Calculated properties

When BaSrPb<sub>2</sub>Br<sub>8</sub> (Pmmm) is calculated with r2SCAN+rVV10, the Ba 5p orbital occupancy per atom is 6.0, the VBM-referenced center of mass of the occupied Ba 5p partial DOS is -11.16 eV, the Pb 6s orbital occupancy per atom is 2.0, the VBM-referenced center of mass of the occupied Pb 6s partial DOS is -6.42 eV, the Pb 6p orbital occupancy per atom is 1.3 and the Br 4p orbital occupancy per atom is 5.6.
When SrCaH<sub>2</sub>Cl<sub>2</sub> (P4mm) is calculated with r2SCAN meta-GGA, the H 1s orbital occupancy per atom is 1.7, the VBM-referenced center of mass of the occupied H 1s partial DOS is -0.67 eV, the Cl 3p orbital occupancy per atom is 5.8 and the VBM-referenced center of mass of the occupied Cl 3p partial DOS is -2.55 eV.
When Y<sub>4</sub>AlSi<sub>3</sub> (Pmm2) is calculated with r2SCAN meta-GGA, the Y 4d orbital occupancy per atom is 2.1, the occupied Y 4d band centre relative to E<sub>F</sub> is -1.88 eV, the Al 3p orbital occupancy per atom is 2.3, the occupied Al 3p band centre relative to E<sub>F</sub> is -2.23 eV, the Si 3p orbital occupancy per atom is 3.0 and the occupied Si 3p band centre relative to E<sub>F</sub> is -2.84 eV.
When LaHfGe (I4/mmm) is calculated with r2SCAN meta-GGA, the Ge 4s orbital occupancy per atom is 1.3, the occupied Ge 4s band centre relative to E<sub>F</sub> is -8.37 eV, the Ge 4p orbital occupancy per atom is 3.1 and the occupied Ge 4p band centre relative to E<sub>F</sub> is -2.18 eV.
When Ge<sub>7</sub>Si<sub>9</sub> (P1) is calculated with r2SCAN meta-GGA, the Ge 4s orbital occupancy per atom is 1.3, the VBM-referenced center of mass of the occupied Ge 4s partial DOS is -9.31 eV, the Ge 4p orbital occupancy per atom is 2.8, the VBM-referenced center of mass of the occupied Ge 4p partial DOS is -3.65 eV, the Si 3p orbital occupancy per atom is 2.7 and the VBM-referenced center of mass of the occupied Si 3p partial DOS is -3.85 eV.
When MgRh<sub>14</sub>Ir (P4/mmm) is calculated with r2SCAN meta-GGA, the Rh 4d orbital occupancy per atom is 8.2, the occupied Rh 4d band centre relative to E<sub>F</sub> is -3.03 eV, the Ir 5d orbital occupancy per atom is 7.8 and the occupied Ir 5d band centre relative to E<sub>F</sub> is -3.59 eV.
When U3Ir3Sb4 (I-43d) is calculated with r2SCAN meta-GGA, the U 6d orbital occupancy per atom is 2.9, the occupied U 6d band centre relative to E<sub>F</sub> is -2.94 eV, the U 5f orbital occupancy per atom is 2.9, the occupied U 5f band centre relative to E<sub>F</sub> is -0.79 eV, the Ir 5d orbital occupancy per atom is 8.0 and the occupied Ir 5d band centre relative to E<sub>F</sub> is -2.94 eV.
When EuAu<sub>2</sub>(SO<sub>4</sub>)<sub>4</sub> (C2/m) is calculated with r2SCAN meta-GGA, the S 3p orbital occupancy per atom is 1.2, the occupied S 3p band centre relative to E<sub>F</sub> is -8.06 eV, the O 2p orbital occupancy per atom is 4.8 and the occupied O 2p band centre relative to E<sub>F</sub> is -4.91 eV.
When YRhSb (Pnma) is calculated with r2SCAN meta-GGA, the Sb 5p orbital occupancy per atom is 3.5 and the occupied Sb 5p band centre relative to E<sub>F</sub> is -3.65 eV.
When Yb<sub>3</sub>Cu<sub>2</sub>O<sub>4</sub>Br<sub>2</sub> (I4/mmm) is calculated with r2SCAN+rVV10, the Yb 5d orbital occupancy per atom is 1.1, the occupied Yb 5d band centre relative to E<sub>F</sub> is -5.43 eV, the Yb 4f orbital occupancy per atom is 13.6, the occupied Yb 4f band centre relative to E<sub>F</sub> is -0.71 eV, the Cu 3d orbital occupancy per atom is 9.4 and the occupied Cu 3d band centre relative to E<sub>F</sub> is -3.01 eV.
We ran r2SCAN meta-GGA on CuScSnSe<sub>3</sub> (C2/m) and found that its Cu 3d orbital occupancy per atom is 9.8, its VBM-referenced center of mass of the occupied Cu 3d partial DOS is -2.29 eV, its Sc 3d orbital occupancy per atom is 1.7, its Sn 5s orbital occupancy per atom is 1.9, its VBM-referenced center of mass of the occupied Sn 5s partial DOS is -6.29 eV and its Sn 5p orbital occupancy per atom is 1.6.
When CaYbAsCl (R3m) is calculated with r2SCAN+rVV10, the Yb 5d orbital occupancy per atom is 1.5, the Yb 4f orbital occupancy per atom is 13.8, the occupied Yb 4f band centre relative to E<sub>F</sub> is -0.13 eV, the As 4s orbital occupancy per atom is 1.5, the occupied As 4s band centre relative to E<sub>F</sub> is -10.73 eV and the As 4p orbital occupancy per atom is 4.4.